Simulation summary

## CeNi5Si3 (No. 63)
DFT (PBEsol) results
base-10 logarithm of the Kondo temperature in K: 2.6
P(4f⁰) for Ce (Kondo model): 13 %
average 4f hybridisation strength Δ in the 3 eV window just below EF: 109 meV